We ran vdW-DF-cx on WMo2Se2Te4 [P3m1] and found that its volume of the unit cell (Z = 1) is 218.8 Å³.
We ran PBE+U on lithium manganese nickel oxide (Li₃Mn₂Ni₂O₈) [P-1, #2] and found that its volume of the unit cell (15 atoms) is 141.9 Å³.
We ran r²SCAN on potassium tantalum oxide (K₁₂TaO₆) [R-3, #148] and found that its volume of the unit cell (hexagonal axes) is 2017 Å³ and its number of atoms in the cell is 57.
When barium calcium selenide (BaCaSe₂) [P6₃/mmc, #194] is calculated with LDA, the volume of the unit cell is 232.3 Å³ and the number of formula units Z is 2.
We ran r²SCAN on intermetallic Zr₄Cu₃Zn [P4/mmm, #123] and found that its volume of the unit cell (8 atoms) is 141.4 Å³.
When Mg₂SeI₂ [P-3m1, #164] is calculated with rev-vdW-DF2, the volume of the unit cell (Z = 1) is 141.3 Å³.
When aluminum gallium phosphide (Al₃GaP₄) [P-43m, #215] is calculated with PET-OMAD-S (machine-learned potential), the volume of the unit cell is 163.1 Å³ and the number of formula units Z is 1.
We ran r²SCAN on Mn3Rh4Al [P4/mmm] and found that its volume of the unit cell is 110.2 Å³ and its number of formula units Z is 1.
We ran HISS+SOC on cadmium indium aluminum telluride (CdInAlTe₄) [I-4, #82] and found that its volume of the unit cell is 482.2 Å³ and its number of atoms in the cell is 14.
When TaPd2Au6 [C2/m] is calculated with PBEsol, the volume of the unit cell is 295.1 Å³, the number of formula units Z is 2 and the volume per atom is 16.39 Å³.
When BaZn2Ni [R-3m] is calculated with LDA, the volume of the unit cell (hexagonal axes) is 250.7 Å³ and the number of atoms in the cell is 12.
We ran r²SCAN on ordered CoNiSi₀.₅Ge₁.₅ [Pm, #6] and found that its volume of the unit cell (8 atoms) is 102.3 Å³ and its volume per atom is 12.79 Å³.